At the PBEsol level, Ta2MoO6 (space group C2/m) shows a density of states within about 0.4 eV of the Fermi level of 0.446 states/eV per atom, a spin polarisation near the Fermi level of -16.42 % and a largest spin moment on one atom of 1.540 μB.

At the r2SCAN+rVV10 level, Ba2SrCaTe4 (space group #10) (at 600 K) shows a lattice thermal conductivity (a) of 2.0 W/(m K), a lattice thermal conductivity (b) of 2.2 W/(m K) and a lattice thermal conductivity (c) of 2.2 W/(m K).

At the r2SCAN level, SrPuF5 (space group #15) shows a nearest neighbours (Pu–F) of 2.36 Å and a nearest neighbours (Sr–F) of 2.53 Å.

At the r2SCAN+U level, Ba2MoF8 (space group #12) (remark: has imaginary modes; without LO-TO splitting) shows a highest zone-center phonon frequency of 612 cm⁻¹.

According to r2SCAN, KCuNpS3 (space group #63) has a vibrational free energy (50 K) of 31 meV/atom, a vibrational free energy (100 K) of 27 meV/atom, a vibrational free energy (200 K) of 8 meV/atom, a vibrational free energy (298 K) of -23 meV/atom, a vibrational free energy (600 K) of -158 meV/atom and a vibrational free energy (1000 K) of -397 meV/atom.

According to HSE06+D3, C3H3N7S3 (space group P-1) has a lattice constant a of 5.098 Å, a lattice constant b of 9.654 Å, a lattice constant c of 10.34 Å, a density of 1.697 g/cm³, a mean distance to the nearest neighbour of 1.292 Å and a shortest distance from H to its first shell of neighbours of 1.028 Å.

At the r2SCAN level, PtSiO4 (space group #88) shows a density of 8.58 g/cm³, an energy above competing phases of 102 meV/atom and a cohesive energy of 5.34 eV/atom.

At the r2SCAN level, Ag2MgO4 (space group #88) shows a field gradient Vzz (Ag) of 4.82 ×10²¹ V/m², a field gradient's asymmetry (Ag) of 0.50, a field gradient Vzz (Mg) of 2.09 ×10²¹ V/m², a field gradient's asymmetry (Mg) of 0.00, a quadrupole coupling size (Mg) of 10.1 MHz and a highest NQR line (Mg) of 3.02 MHz.

At the HSE06+SOC level, electrons in the conduction band of BaH2TeO2F4 (space group #31) shows a Seebeck coefficient at 600 K (doping 1e+18 per cm³) of -801 μV/K, a Seebeck coefficient at 600 K (doping 1e+19 per cm³) of -602 μV/K, a Seebeck coefficient at 600 K (doping 1e+20 per cm³) of -404 μV/K and a Seebeck coefficient at 600 K (doping 1e+21 per cm³) of -202 μV/K.

According to r2SCAN and r2SCAN+rVV10, ordered MgTe0.75S0.25 (space group #25) has a largest Pockels coefficient of 0.95 pm/V, a largest n3r of 9.92 pm/V and a largest n3r over the permittivity along the field of 1.38 pm/V.

At the r2SCAN level, GaAsSiO (space group #129) shows a lowest optical phonon at the zone centre (negative if imaginary) of -251.2 cm⁻¹.

According to SevenNet-l3i5 (machine-learned potential), CaAu (space group Cmcm) has a lowest optical phonon at the zone centre (negative if imaginary) of 53.40 cm⁻¹.

At the vdW-DF2 level, neutral V_Ag in AgCu2I4 (space group #82) (35-atom cell) shows a density of states within about 0.4 eV of the Fermi level of 0.859 states/eV per atom.

At the r2SCAN+U level, CaMg14NiO16 (space group P4/mmm) shows a largest spin moment within a sphere of 1.68 μB.

At the r2SCAN level, YBeB (space group #187) shows a density of 4.23 g/cm³, an energy above competing phases of 137 meV/atom, a cohesive energy of 4.95 eV/atom and a states at Fermi level of 0.39 per eV per atom.

At the HSE06 level, Si_N in wurtzite indium(III) nitride (space group #186) (remark: further charges may be stable) shows a transition level above valence band (+3/+2) of 0.63 eV, a transition level below conduction band (+3/+2) of 0.04 eV, a transition level above valence band (+2/+1) of 0.66 eV, a transition level below conduction band (+2/+1) of 0.02 eV, a transition level above valence band (+1/0) of 0.67 eV and a transition level below conduction band (+1/0) of 0.00 eV.